When Ge2 K2 O7 Zr1 (space group C2/c) is calculated with r2SCAN+rVV10, the magnetic moment is 0.00 μB per formula unit.
We ran r2SCAN+U on Mg2MoO4 (space group Fd-3m) and found that its magnetic moment is 0.00 μB per formula unit.
When Eu1 Ge1 Zn1 (space group P6₃/mmc) is calculated with PBE+U, the magnetic moment is 7.10 μB per formula unit.
We ran PBEsol+SOC on F8 Mg1 Ni3 (space group R3̄m) and found that its magnetic moment is 5.99 μB per formula unit.
When Co6 Ga3 Nb1 Ta2 (space group Immm) is calculated with r2SCAN (remark: another spin order may be lower), the magnetic moment is 6.0 μB per formula unit.
When Mo2 N3 Ta1 (space group P3m1) is calculated with r2SCAN, the magnetic moment is 0.00 μB per formula unit.
We ran r2SCAN on rubidium tantalate (RbTaO₃) (space group R3̄) and found that its magnetic moment is 0.00 μB per formula unit.
When Fe1 Pb1 Pd1 Sn3 (space group C2) is calculated with PBEsol (remark: another spin order may be lower), the magnetic moment is 1.52 μB per formula unit.